According to r2SCAN+rVV10, InSn3Sb (space group R-3m) has a magnetic moment of 0.00 μB per atom.

According to r2SCAN, rhombohedral Sc8Ti9WB36 (space group No. 166) has a magnetic moment of 0.00 μB per atom.